When the (10-10) surface of SrSiV2O8 (P-3) (13.8 Å film) is calculated with r²SCAN, the surface EA is 5.53 eV.
We ran r²SCAN on CdB5O7F3 (Cmc21) and found that its effective hole mass along the crystallographic c axis is 2.9 mₑ, its hole effective mass along the a axis is 6.5 mₑ and its effective mass of holes in the b direction is 8.2 mₑ.
We ran r²SCAN on Ca6Mg5Al (Immm) and found that its DOS at EF is 0.67 per eV per atom.
When conduction-band electrons in AgAlGeO₄ (I4̄) is calculated with r2SCAN+SOC, the maximum PF/τ at 300 K is 2.6 ×10¹⁰ W/(m K² s), the maximum PF/τ at 600 K is 7.3 ×10¹⁰ W/(m K² s) and the maximum PF/τ at 900 K is 13 ×10¹⁰ W/(m K² s).
When TbBr₃ (terbium(III) bromide) (P6₃/mmc) is calculated with r2SCAN+rVV10 (remark: 4f levels left out), the theoretical E_gap is 2.91 eV.
When Ti3WC (Pm-3m) is calculated with r²SCAN, the theoretical E_gap is 0.00 eV.
We ran r²SCAN on Sc2VO4(AsO4) (I-4m2) (at 600 K) and found that its ω at 50% κph accumulation is 105 1/cm and its ω at 90% κph accumulation is 330 1/cm.
We ran r2SCAN+rVV10 on amorphous Sn43Ge29In28 oxide (remark: a learned potential made the glass) and found that its ρ is 6.11 g/cm3.
We ran r2SCAN+rVV10 on Sr₂CuAuSb₂ (P6̄m2) and found that its elastic constant C11 is 135 GPa, its elastic constant C12 is 52.0 GPa, its elastic constant C13 is 25.3 GPa, its elastic constant C33 is 69.1 GPa and its elastic constant C44 is 30.5 GPa.
When electrons in SnC2O4 (C2/c) is calculated with HSE06+SOC, the Seebeck coefficient α for a doping density of 1e+18/cm³ at 300 K is -726 μV K⁻¹, the Seebeck coefficient α for a doping density of 1e+19/cm³ at 300 K is -527 μV K⁻¹, the Seebeck coefficient α for a doping density of 1e+20/cm³ at 300 K is -330 μV K⁻¹ and the Seebeck coefficient α for a doping density of 1e+21/cm³ at 300 K is -143 μV K⁻¹.
We ran r2SCAN+U and HSE06 on GaSnMoO₆ (P4₂nm) and found that its largest thickness-shear coupling k² is 0.2 %, its largest thin-film piezoelectric coefficient e31,f is 0.24 C/m² and its maximum thin-film energy harvesting figure of merit is 0.25 GPa.
We ran AM05 on C₆H₁₆Ga₂Cl₄N₂ (P1̄) and found that its theoretical minimum direct band gap is 4.870 eV.